Computed values

* FeSi2 (P4/mmm): HSE06 average DOS within approximately ±0.2 eV of the Fermi level 0.315 states/eV per atom, avg. Fermi velocity v_F 3.065 10⁵ m/s
* hexagonal Hf4AgN2S (P-6m2): r2SCAN average DOS within approximately ±0.2 eV of the Fermi level 0.398 states/eV per atom
* tetragonal Au2CdZn (P4/mmm): LDA average DOS within approximately ±0.2 eV of the Fermi level 0.226 states/eV per atom
* tetragonal BaPd2P2 (P4/mmm): LDA average DOS within approximately ±0.2 eV of the Fermi level 0.396 states/eV per atom